First-principles data

DFT (PBEsol) run on rock-salt LaP (Fm-3m), at 8 GPa finished: incompressibility = 108 GPa; vs lab value: LaP (Fm-3m) at ambient pressure: bulk modulus 67 GPa